First-principles data

1. WMoTe2Se2 (space group P3m1), at 300 K: r²SCAN+rVV10 lattice thermal conductivity within one 100 nm grain (a) 15 W/(m K), lattice thermal conductivity within one 100 nm grain (b) 15 W/(m K), lattice thermal conductivity within one 100 nm grain (c) 0.41 W/(m K)
2. triclinic Pb2K6O5 (space group P-1), at 300 K: r2SCAN lattice thermal conductivity within one 100 nm grain (a) 0.72 W/(m K), lattice thermal conductivity within one 100 nm grain (b) 0.85 W/(m K), lattice thermal conductivity within one 100 nm grain (c) 0.83 W/(m K)